DFT results

Ba₂Pt₄Sn₃Bi (P4̄m2) by r2SCAN meta-GGA -> Fermi-level DOS including spin-orbit effects 0.52 per eV per atom
BaIr₂Sn₂ (P4/nmm) by r2SCAN meta-GGA -> Fermi-level DOS including spin-orbit effects 0.55 per eV per atom